Compound & Space group & Case & Method & Isomer shift against Ir metal (Ir) [mm/s] \\
\hline
IrCu8 & I4/mmm & 193Ir Mössbauer spectrum & r2SCAN & -0.15 \\